Calculated properties

Task: estimate the r2SCAN + spin-orbit coupling result for NbO2 (niobium dioxide) (P2/c, monoclinic) (remark: The undoped crystal's own electrons and holes change the coefficient by 10 μV/K or more up to 10²¹ per cm³ at 300 K, up to 10²¹ at 600 K and up to 10²¹ at 900 K, and the second set's often at heavier doping and lower temperature too. Those values, of which some even have their sign reversed, hang on the overlap, and on giving electrons and holes the same relaxation time. r2SCAN can close a real gap).
Answer: 300 K undoped thermopower along the axis of third-highest σ -17 μV/K, 600 K undoped thermopower along the axis of third-highest σ -43 μV/K and 900 K undoped thermopower along the axis of third-highest σ -61 μV/K

Task: estimate the r2SCAN + spin-orbit coupling result for SrCuScSe3 (P21/m, monoclinic) (remark: The undoped crystal's own electrons and holes change the coefficient by 10 μV/K or more up to 10¹⁸ per cm³ at 600 K and up to 10¹⁹ at 900 K, and the second set's often at heavier doping and lower temperature too. Those values, of which some even have their sign reversed, hang on the gap, and on giving electrons and holes the same relaxation time. r2SCAN usually makes a gap too narrow. HSE06 gives these bands a gap of 1.27 eV).
Answer: S (undoped, highest-σ direction, 300 K) -15 μV/K, S (undoped, highest-σ direction, 600 K) -13 μV/K, S (undoped, highest-σ direction, 900 K) -21 μV/K, S (undoped, second-best conducting axis, 300 K) -899 μV/K, S (undoped, second-best conducting axis, 600 K) -570 μV/K and S (undoped, second-best conducting axis, 900 K) -425 μV/K

Q: What does r2SCAN + spin-orbit coupling give for BaAg2SiTe3Se (P1, triclinic) (remark: The undoped crystal's own electrons and holes change the coefficient by 10 μV/K or more up to 10¹⁹ per cm³ at 600 K and up to 10¹⁹ at 900 K, and the second set's often at heavier doping and lower temperature too. Those values hang on the gap, and on giving electrons and holes the same relaxation time. r2SCAN usually makes a gap too narrow. HSE06 gives these bands a gap of 0.55 eV)?
A: The S (undoped, highest-σ direction, 300 K) is 98 μV/K, the S (undoped, highest-σ direction, 600 K) is 67 μV/K, the S (undoped, highest-σ direction, 900 K) is 55 μV/K, the S (undoped, second-best conducting axis, 300 K) is 55 μV/K, the S (undoped, second-best conducting axis, 600 K) is 33 μV/K and the S (undoped, second-best conducting axis, 900 K) is 24 μV/K.

Task: estimate the HSE06 + spin-orbit coupling result for Sr2MgSb2 (Cmc21).
Answer: undoped thermopower at 600 K with ∇T along a -680 μV/K, undoped thermopower at 900 K with ∇T along a -482 μV/K, intrinsic c-axis thermopower at 600 K 136 μV/K and intrinsic c-axis thermopower at 900 K 81 μV/K

Q: What does r2SCAN + spin-orbit coupling give for Sc2Se3 (scandium(III) selenide) (Fddd, orthorhombic) (remark: The undoped crystal's own electrons and holes change the coefficient by 10 μV/K or more up to 10¹⁸ per cm³ at 900 K, and the second set's often at heavier doping and lower temperature too. Those values hang on the gap, and on giving electrons and holes the same relaxation time. r2SCAN usually makes a gap too narrow. HSE06 gives these bands a gap of 1.30 eV)?
A: The undoped Seebeck coefficient at 600 K is -49 μV/K and the undoped Seebeck coefficient at 900 K is -50 μV/K.

Q: What does HSE06 + spin-orbit coupling give for Ba3Si4P6 (P21/m, monoclinic)?
A: The S (undoped, highest-σ direction, 600 K) is -749 μV/K, the S (undoped, highest-σ direction, 900 K) is -606 μV/K, the S (undoped, second-best conducting axis, 600 K) is 630 μV/K, the S (undoped, second-best conducting axis, 900 K) is 501 μV/K, the 600 K undoped thermopower along the axis of third-highest σ is 334 μV/K and the 900 K undoped thermopower along the axis of third-highest σ is 162 μV/K.

Q: What does r2SCAN + spin-orbit coupling give for B20 RuGe (P213, cubic) (remark: The undoped crystal's own electrons and holes change the coefficient by 10 μV/K or more up to 10²⁰ per cm³ at 300 K, up to 10²¹ at 600 K and up to 10²¹ at 900 K, and the second set's often at heavier doping and lower temperature too. Those values, of which some even have their sign reversed, hang on the gap, and on giving electrons and holes the same relaxation time. HSE06 gives these bands a gap of 0.52 eV)?
A: The undoped Seebeck coefficient at 300 K is -60 μV/K, the undoped Seebeck coefficient at 600 K is -33 μV/K and the undoped Seebeck coefficient at 900 K is -12 μV/K.

Q: What does HSE06 + spin-orbit coupling give for Cd4TeSe3 (R3m, rhombohedral)?
A: The undoped thermopower at 600 K with ∇T along a is -198 μV/K, the undoped thermopower at 900 K with ∇T along a is -155 μV/K, the intrinsic c-axis thermopower at 600 K is -630 μV/K and the intrinsic c-axis thermopower at 900 K is -462 μV/K.